DFT results

Mn2Si [P63/mmc, No. 194]
functional: r²SCAN
elastic shear modulus: 82 GPa
E: 210 GPa

LiZnF3 [R3c]
functional: r²SCAN
elastic shear modulus: 38.2 GPa
E: 99.0 GPa
Poisson ratio (ν): 0.30
density ρ: 4.21 g/cm^3
B: 81.0 GPa
universal anisotropy factor A_U: 0.01